triclinic La4PdPt3Si4 (P1), Cm-type ordering by PBEsol+DMFT → electronic specific heat coefficient Cel/T 20.21 mJ/(mol K²)
NbTa3 (Immm), at 8 GPa by PBEsol+DMFT → electronic specific heat coefficient Cel/T 11.972 mJ/(mol K²)
tetragonal VZn2Ga (P4/mmm) by PBEsol+DMFT → electronic specific heat coefficient Cel/T 4.468 mJ/(mol K²)
trigonal NbPtSSe3 (P3m1) by PBEsol+DMFT → electronic specific heat coefficient Cel/T 8.400 mJ/(mol K²)
hexagonal NiCo6Ge (P-6m2), (0001)-plane biaxial strain: +0.75% by PBEsol+DMFT → electronic specific heat coefficient Cel/T 91.44 mJ/(mol K²)
triclinic NiV2Se4 (P-1) by PBEsol+DMFT → electronic specific heat coefficient Cel/T 30.527 mJ/(mol K²)
Co4ZnGa3 (P4/mmm), (110) surface, 4.0 Å film by PBEsol+DMFT → electronic specific heat coefficient Cel/T 105.68 mJ/(mol K²)
tetragonal CoSe (cobalt monoselenide) (P4_2/mmc) by PBEsol+DMFT → electronic specific heat coefficient Cel/T 16.970 mJ/(mol K²)
Heusler TaCo2Al (110), d_slab = 4.2 Å by PBEsol+DMFT → electronic specific heat coefficient Cel/T 13.024 mJ/(mol K²)
tetragonal Ag4Ru5 (I4/mmm) by PBEsol+DMFT → electronic specific heat coefficient Cel/T 24.867 mJ/(mol K²)
Ti2Al2C3 (C2/m), on the lattice of Hf2Al2C3 by PBEsol+DMFT → electronic specific heat coefficient Cel/T 9.457 mJ/(mol K²)
orthorhombic TiCo6Ge5 (Cmmm) by PBEsol+DMFT → electronic specific heat coefficient Cel/T 63.52 mJ/(mol K²)